Formula & Symmetry & Method & Result \\
\hline
CaCu4N2 & P4_2/mnm & DFT (r2SCAN) & unit cell volume 164.5 Å³; number of formula units Z 2 \\
cesium trifluorozincate & R-3m & DFT (PBE) & cell volume (hexagonal axes, 45 atoms) 789.3 Å³ \\